Simulation summary

crystal	space group	case	method	remark	result	observed
Ti3C2O	C2/m	-	r2SCAN meta-GGA	-	unscreened Drude plasma energy 4.62 eV; lowest principal unscreened plasma frequency 4.10 eV; lowest bulk plasmon energy 11.50 eV; total solar absorptance of an opaque surface 47 %; fraction of daylight transmitted by a 10-nm-thick film 54 %; spectral width of the indefinite-permittivity range 0.00 eV	-
Gd11Y5O24	C2	at 300 K	r2SCAN meta-GGA	-	κ<sub>L</sub> 9.7 W m-1 K-1; lattice thermal conductivity κ<sub>pure</sub> of isotopically pure material 9.7 W m-1 K-1; lattice thermal conductivity of a polycrystal with 100 nm grains 4.5 W m-1 K-1; phonon thermal diffusivity 4.4 mm²/s; volumetric heat capacity at constant volume 2.21 MJ/(m³ K); C<sub>v</sub>-weighted anharmonic phonon linewidth as % of frequency 1.5	-
SrFeTeO6	P-31c	-	r2SCAN+U	-	hole effective mass m<sub>h</sub>* in the (001) plane 3.4 m_e; effective mass of holes in the c direction 5.1 m_e	-
SmNi4Sn2	I4/mcm	119Sn Mössbauer spectrum	r2SCAN meta-GGA	-	δ<sub>IS</sub> (Sn, rel. to CaSnO<sub>3</sub> or SnO<sub>2</sub>) 1.43 mm/s; Sn quadrupole splitting -0.83 mm/s; main component V<sub>zz</sub> of the EFG tensor at Sn 9.94 ×10²¹ V/m²; EFG asymmetry (Sn) 0.26	-
Ca2InRhO6	P21/c	-	r2SCAN meta-GGA	-	formation energy from the elements -2.05 eV atom⁻¹	-
Y2Pt4In3Sn	P-4m2	-	r2SCAN meta-GGA	-	spectral width of the indefinite-permittivity range 0.00 eV; mean interband ε″ (800–2500 nm) 39	-
chalcopyrite AgGaS2	I-42d	(110) surface, 16.0 Å film	HSE06@PBE	-	surface ionisation energy 6.68 eV	-
Ga<sub>4</sub>Au<sub>3</sub>RhCa<sub>2</sub>	No. 115	-	r2SCAN meta-GGA	-	NN Au–Ga separation 2.53 Å; NN Rh–Ga separation 2.53 Å; NN Ca–Au separation 3.17 Å	-
Ti<sub>5</sub>CoN<sub>6</sub>	No. 12	-	r2SCAN meta-GGA	-	average Bader charge of Co 1.00 e; average Bader charge of Ti 1.91 e; average Bader charge of N -1.75 e	-
zinc-blende gallium(III) antimonide	No. 216	-	r2SCAN meta-GGA	-	unit cell dimension a 6.134 Å; theoretical density 5.511 g/cm3; mean nearest-neighbour distance 2.656 Å; minimum distance from Ga to any other atom 2.656 Å	a = 6.095 Å (zincblende), density = 5.613 g/cm³ (cubic, 298 K)
scheelite-type strontium molybdate(VI)	-	-	HSE06 hybrid DFT	-	magnetization M 0.00 Bohr magnetons per atom	-
sodium metaantimonate (NaSbO<sub>3</sub>)	No. 227	-	r2SCAN meta-GGA	-	electron Fröhlich coupling constant 1.84; polaronic binding energy of a conduction electron 115 meV; polaron effective mass m*<sub>p</sub> (electron) 0.44 m_e; effective longitudinal optical phonon frequency 61 meV	-
V<sub>3</sub>LaO<sub>9</sub>	No. 11	Mg substitutional on La, growth conditions giving the lowest defect formation energy	r2SCAN with HSE06 band edges	further charges may be stable	midgap formation energy 2.17 eV	-
PtHf<sub>2</sub>Se<sub>3</sub>Te<sub>3</sub>	-	nanosheet	HISS+SOC	-	ionisation energy 5.17 eV	-
AlAgNa<sub>2</sub>As<sub>2</sub>	No. 72	-	HSE06 hybrid DFT	-	calculated minimum direct energy gap 1.12 eV; calculated band-gap energy (incl. SOC) 1.11 eV	-
NaNb2PS10	C2/c	-	HSE06 hybrid DFT	-	calculated electronic band gap of a single layer 2.58 eV	-